DFT results

We ran the study of doping limits (r²SCAN+rVV10, against HSE06's band edges) on CuGaGeTe₄ [No. 82] and found that its n-type doping limit below the conduction band minimum is 0.17 eV, its lowest Fermi level attainable by p-type doping, referenced to the VBM is 0.05 eV and its lesser of the p-type doping limit above EV and the n-type doping limit below EC is 0.05 eV. We ran the study of doping limits (r²SCAN+rVV10, against HSE06's band edges) on Bi₂OSe₂ [No. 129] and found that its n-type doping limit below the conduction band minimum is 0.03 eV and its lowest Fermi level attainable by p-type doping, referenced to the VBM is 0.11 eV.